Formula, Space group, Case, Method, Remark, Result
BaNiN3, C2/m, -, DFT-r2SCAN, without LO-TO splitting, maximum zone-center phonon frequency (no LO-TO splitting) 2003 cm⁻¹
Al2PSb, P3m1, at 1 GPa, DFT-r2SCAN, -, unit cell dimension a 4.081 angstrom; unit-cell edge length c 6.760 angstrom; ρ 3.520 g/cc; avg. NN distance r_NN 2.444 angstrom; shortest P nearest-neighbour distance 2.370 angstrom; longest P bond length in the first coordination shell 2.452 angstrom
GaCuPtTi, No. 216, -, DFT-r2SCAN, -, position of the reflectivity dip 450 nm; dip reflectivity R_dip 43 %
Cr3KSe3, No. 176, -, r²SCAN with spin–orbit coupling, -, orbital magnetic moment of selenium with spins along the a axis -0.001 μ_B
Cu2AlF6, Pnnm, -, DFT-r2SCAN, -, m_h* along c 16 m_e; hole eff. mass (a direction) 39 m_e
SnMn5O8, No. 5, -, r²SCAN+U, -, maximum spin moment within an atomic sphere 4.13 μ_B
CaBi2O6, P-31m, at 300 K, DFT-r2SCAN, -, lattice component of thermal conductivity (κ_l) 6.7 W m⁻¹ K⁻¹; phonon thermal conductivity of the isotopically pure crystal 6.8 W m⁻¹ K⁻¹; lattice thermal conductivity κ_L for 100 nm grains 4.5 W m⁻¹ K⁻¹; lattice contribution to the thermal diffusivity 3.0 mm²/s; isochoric heat capacity per unit volume 2.23 MJ/(m³ K); heat-capacity-weighted relative anharmonic linewidth (% of phonon frequency) 1.5
Sn2ZrS3Se3, No. 156, (0001) in-plane biaxial strain of -0.5%, r²SCAN+D3(BJ), -, average volume per atom 24 A^3/atom
MoTiP2, No. 164, -, DFT-r2SCAN, -, bare conduction-electron plasma energy E_p 3.43 eV; lowest bare plasma energy over all polarisations 3.08 eV; lowest bulk plasmon energy 21.39 eV; localized surface plasmon resonance quality factor −ε_1/ε_2 at 633 nm 0.07; solar absorptivity of the opaque material 43 %; T_vis of a 10 nm film 22 %
CsB7O12H2, No. 15, -, DFT-r2SCAN, -, ΔE_hull 0.0 meV/atom; cohesive energy (E_coh) 6.15 eV per atom; ρ 2.58 g/cc
C2H8B2F6LiNO, No. 63, -, r²SCAN+rVV10, -, shear modulus G 11.0 GPa; modulus of elasticity 27.5 GPa; negative ratio of transverse to axial strain 0.25; ρ 1.80 g/cc; modulus of hydrostatic compression 18.4 GPa; universal anisotropy factor A_U 0.45
Co0.233Fe0.767Al, No. 221, random-alloy phase, DFT-r2SCAN, -, average Co–Al bond length 2.47 angstrom; average Fe–Al bond length 2.52 angstrom
In3S4, Fd-3m, "(111) surface, ending in In over In and 3 S", DFT-r2SCAN, -, work function φ 5.3 eV
AlAu2Mn, No. 194, "neutral Au vacancy defect, supercell size: 32 atoms, reference: pure elements", SOGGA, doubtful: it includes the strain energy of another functional's geometry, defect formation energy 1.5 eV
Fm-3m rubidium oxide (100)/I4/mmm Sr4As2O (001) junction, -, -, r²SCAN+rVV10 with HSE06 band edges, -, E_v(Rb2O) - E_v(Sr4As2O) -3.45 eV; E_c(Rb2O) - E_c(Sr4As2O) -2.45 eV
CaSrF4, No. 166, "La-for-Ca substitution, growth conditions most conducive to defect formation", r²SCAN with HSE06 band edges, further charges may be stable, formation energy (E_F = E_g/2) -2.73 eV
MnAsS, No. 14, -, DFT-HSE06, -, computed electronic band gap 0.0 eV
IrZrBa2O6, No. 225, -, DFT-r2SCAN, -, V_zz at the Ba nucleus 0.00 ×10²¹ V/m²; V_zz at the Zr nucleus 0.00 ×10²¹ V/m²; V_zz at the Ir nucleus 0.00 ×10²¹ V/m²; V_zz at the O nucleus 7.56 ×10²¹ V/m²; electric field gradient asymmetry η at the oxygen nucleus 0.00; O quadrupolar coupling constant C_Q (absolute value) 4.68 MHz
Rb3GePSe7, No. 2, -, r²SCAN+rVV10, -, P–Se nearest-neighbor distance 2.16 angstrom; Ge–Se nearest-neighbor distance 2.27 angstrom; first-neighbor distance r(Se–Se) 2.35 angstrom; Rb–Se nearest-neighbor distance 3.42 angstrom
KAg2SbS4, I-42m, -, r²SCAN with spin–orbit coupling, "The undoped crystal's own electrons and holes change the coefficient by 10 μV/K or more up to 10¹⁹ per cm³ at 900 K, and the second set's often at heavier doping and lower temperature too. Those values hang on the gap, and on giving electrons and holes the same relaxation time. r2SCAN usually makes a gap too narrow. HSE06 gives these bands a gap of 1.28 eV", intrinsic σ/τ at 300 K 6.4e-06 ×10¹⁸ per Ω m s; intrinsic σ/τ at 600 K 0.0069 ×10¹⁸ per Ω m s; intrinsic σ/τ at 900 K 0.091 ×10¹⁸ per Ω m s
Ga2LaCa, No. 38, -, DFT-r2SCAN, -, average Bader volume of Ca 16.1 Å3; average Bader volume of La 27.4 Å3; average Bader volume of Ga 32.8 Å3
SrMg2As2, P-3m1, As vacancy, r²SCAN+rVV10 with HSE06 band edges, further charges may be stable, N_unpaired (q = +2) 1; N_unpaired (q = +1) 0.00
GaInMnO4, No. 74, -, r²SCAN+U, -, lattice vibrational free energy at 50 K 62 meV/atom; lattice vibrational free energy at 100 K 60 meV/atom; lattice vibrational free energy at 200 K 51 meV/atom; lattice vibrational free energy at 298 K 35 meV/atom; lattice vibrational free energy at 600 K -53 meV/atom; lattice vibrational free energy at 1000 K -226 meV/atom
InBiO2, No. 194, -, r²SCAN with spin–orbit coupling, "The undoped crystal's own electrons and holes change the coefficient by 10 μV/K or more up to 10²¹ per cm³ at 300 K, up to 10²¹ at 600 K and up to 10²¹ at 900 K, and the second set's often at heavier doping and lower temperature too. Those values, of which some even have their sign reversed, hang on the overlap, and on giving electrons and holes the same relaxation time. r2SCAN can close a real gap", intrinsic Seebeck coefficient at 300 K with DOS scattering 7 μV/K; intrinsic Seebeck coefficient at 600 K with DOS scattering 13 μV/K; intrinsic Seebeck coefficient at 900 K with DOS scattering 14 μV/K